Calculated properties

| crystal | space group | method | remark | result |
|---|---|---|---|---|
| tetragonal LiCu$_2$AlP$_2$ (lithium copper aluminum phosphide) | P-4m2, No. 115 | r²SCAN | - | unit cell volume 86.76 Å³; number of atoms in the cell 6; volume per atom 14.46 Å³ |
| orthorhombic LuMgCrS$_4$ (lutetium magnesium chromium sulfide) | Imma, No. 74 | r²SCAN | - | volume of the unit cell 591.1 Å³; number of atoms in the cell 28 |
| monoclinic GaAl$_3$As$_2$Sb$_2$ | Cm, No. 8 | GGA-PBEsol | - | cell volume V 412.7 Å³; number of formula units Z 2 |
| rock-salt SrSe | Fm-3m | SevenNet-l3i5 (machine-learned potential) | - | volume of the unit cell (8 atoms) 250.1 Å³ |
| Ag3As | Pmm2 | r²SCAN | - | volume of the conventional unit cell 71.60 Å³; number of formula units Z 1 |
| monoclinic ZnSbI | P2$_1$/m, No. 11 | LDA | - | conventional cell volume (6 atoms) 189.4 Å³ |
| cubic Y$_7$Ni$_8$Zn$_{14}$ intermetallic | Fm-3m, No. 225 | r²SCAN | - | unit cell volume (Z = 4) 1927 Å³; volume per atom 16.61 Å³ |
| Pt5Au3 | R-3m | TM | - | volume of the conventional unit cell (hexagonal axes, Z = 3) 377.9 Å³; volume per atom 15.75 Å³ |
| RbSnTeCl | Pmn21 | HSE | - | unit-cell volume (Z = 2) 288.3 Å³ |
| orthorhombic BaGa$_5$Si$_3$ (barium gallium silicide) | Pmm2, No. 25 | r²SCAN | - | conventional cell volume (Z = 2) 390.2 Å³ |
| tetragonal VHg$_2$ intermetallic | I4/mmm, No. 139 | HSE | doubtful: the cell isn't fully relaxed | cell volume 120.6 Å³; number of atoms in the cell 6; volume per atom 20.10 Å³ |
| monoclinic Fe$_3$Pt$_4$Ni$_2$ intermetallic | C2/m, No. 12 | r²SCAN | - | unit cell volume 241.2 Å³; number of formula units Z 2 |
| rhombohedral Mg$_4$Se$_3$S | R3m, No. 160 | r2SCAN+rVV10 | - | volume of the unit cell (hexagonal axes) 602.9 Å³; number of formula units Z 3 |
| rhombohedral NbB$_2$ (niobium diboride) | R-3m, No. 166 | LDA | - | unit-cell volume (hexagonal axes, Z = 3) 91.54 Å³ |
| rhombohedral CoCu$_2$Al$_4$ intermetallic | R-3m, No. 166 | EAM (force field) | doubtful: it relaxed to a cell whose proportions differ from the given one's by over 8% | unit-cell volume (hexagonal axes) 305.0 Å³; number of formula units Z 3; volume per atom 14.53 Å³ |
| FeB-type TiSi | Pnma | CHGNet 0.3.0 (machine-learned potential) | - | cell volume V (Z = 4) 118.4 Å³ |
| rocksalt zinc sulfide | - | TM | - | unit cell volume (Z = 4) 128.0 Å³ |
| rhombohedral Y$_2$Al$_2$C$_3$ (yttrium aluminum carbide) | R-3m, No. 166 | r²SCAN | - | cell volume (hexagonal axes, 21 atoms) 292.9 Å³ |
| tetragonal YIrBN | P4/nmm, No. 129 | r²SCAN | - | unit cell volume 103.4 Å³; number of atoms in the cell 8 |
| Al2Se2S3 | C2/m | HSE06+D3(BJ) | - | conventional cell volume 297.0 Å³; number of formula units Z 2 |
| hexagonal Sc$_2$GaC (scandium gallium carbide) | P6$_3$/mmc, No. 194 | HSE | - | volume of the conventional unit cell (8 atoms) 138.5 Å³; volume per atom 17.31 Å³ |
| monoclinic Sn$_2$SeTe | Cm, No. 8 | LDA | - | unit-cell volume 219.6 Å³; number of formula units Z 2; volume per atom 27.45 Å³ |
| orthorhombic Ti$_5$Pd intermetallic | Cmmm, No. 65 | r²SCAN | - | unit cell volume (12 atoms) 197.5 Å³ |
| tetragonal Zr$_3$Ga$_2$ intermetallic | P4/mbm, No. 127 | PET-OMat-S (machine-learned potential) | - | volume of the unit cell (10 atoms) 201.0 Å³ |
| IrPtGe4 | I41/amd | PET-OMAD-S (machine-learned potential) | - | conventional cell volume 418.4 Å³; number of formula units Z 4; volume per atom 17.43 Å³ |
| trigonal SnPBr | P3m1, No. 156 | LDA | - | unit cell volume (Z = 1) 74.97 Å³ |
| tetragonal RaCrS$_2$ (radium chromium sulfide) | P4/nmm, No. 129 | GGA-PBEsol | - | unit cell volume (8 atoms) 192.3 Å³; volume per atom 24.03 Å³ |
| SrZn2P2 | P-3m1 | GGA-PBEsol | - | volume of the conventional unit cell (Z = 1) 99.63 Å³ |
| SnCdO2 | P4mm | vdW-DF-C09 | - | unit cell volume (4 atoms) 64.86 Å³ |
| tetragonal Ni2NdGeSb | P4/nmm | GGA-PBEsol | - | unit-cell volume 175.3 Å³; number of atoms in the cell 10 |
| Ca3Fe2O4Cl2 | I4/mmm | r²SCAN | - | unit cell volume (22 atoms) 318.3 Å³ |
| hexagonal InSn intermetallic | P6$_3$/mmc, No. 194 | rev-vdW-DF2 | - | cell volume 122.7 Å³; number of atoms in the cell 4 |